DFT-r2SCAN gives half-Heusler MnNiSb (F-43m) a g(EF) of 0.29 per eV per atom.
r²SCAN+U predicts that CuZnSnO4 (Imma) has a Zn quadrupolar coupling magnitude of 1.32 MHz, a Zn NQR frequency ν_NQR (highest line) of 0.374 MHz, a main component Vzz of the EFG tensor at Sn of -4.16 ×10²¹ V/m² and a quadrupole asymmetry parameter for tin of 0.63.
DFT-r2SCAN predicts that ScFe2B2C (I4/mmm) has a g(EF) of 0.29 per eV per atom.
r²SCAN+rVV10 predicts that C16H16CuN4O8 (P-1) has a C 2p electron count per atom (filled states) of 2.4, an occupied C 2p band center relative to the valence band maximum of -6.19 eV, an O 2p electron count per atom (filled states) of 4.8 and an occupied O 2p band center relative to the valence band maximum of -4.57 eV.
r²SCAN+U gives MgCoCm2O6 (P21/c) (remark: One compound that might be among its lowest competing phases, Co3Cm4O10 (structure by analogy, space group P2_1/c, with 68 atoms in its primitive cell), went uncalculated, so the energy above the hull may be too low) an E above hull of 34 meV per atom.
r²SCAN+U gives ZnCr2GeO6 (R3) an incompressibility of 218 GPa.
PBEsol-1/2 predicts that Ga2Sn2S5 (Pna2_1) (on the r2SCAN structure) has a theoretical E_gap of 2.66 eV. In the lab, Ga2Sn2S5 (orthorhombic) shows a band gap of 2.14 eV.
r²SCAN+rVV10 shifted to the HSE06 gap predicts that Cs3NaSe2 (Ibam) has a refractive index extrapolated to infinite wavelength of 1.96, an ε_inf of 3.86, a n(589 nm) of 2.07, a long-wavelength refractive-index anisotropy of 0.047, a birefringence Δn at 589 nm of 0.071 and a constringence of 11.
PET-MAD-S 1.6 (machine-learned potential) predicts that Nb5Pt3 (P-4m2) has a C44 of 32.11 GPa, a VRH Poisson's ratio of 0.363, a longitudinal sound velocity vl (polycrystalline) of 4.404 km s⁻¹, a polycrystalline transverse sound velocity of 2.041 km s⁻¹ and a Debye temperature from elastic constants of 266.8 K.
r²SCAN+rVV10 predicts that ReH6Cl12 (P-1) has a main component Vzz of the EFG tensor at Re of 24.9 ×10²¹ V/m², a quadrupole asymmetry parameter for rhenium of 0.29, a Re quadrupolar coupling magnitude of 1166 MHz and a Re NQR frequency ν_NQR (highest line) of 344 MHz.
DFT-HSE06 gives FrK3Br4 (Cmmm) (on the lattice of FrK3Cl4) a wavenumber of the lowest-lying optical phonon at the Brillouin zone centre (negative if imaginary) of 26.33 1/cm.
r²SCAN shifted to the HSE06 gap predicts that RbNTeO3F4 (P-1) has a lowest photon energy with direct absorption coefficient α_dir ≥ 1 μm⁻¹ of 5.49 eV, a theoretical absorption onset relative to the band gap of 0.07 eV, a lowest photon energy with direct absorption coefficient α_dir ≥ 10 μm⁻¹ of 6.23 eV, a direct optical absorption coefficient α at λ = 589 nm of 0.00 per μm and an ideal solar cell efficiency for a 0.5 μm thick absorber with direct absorption only of 0.0 %.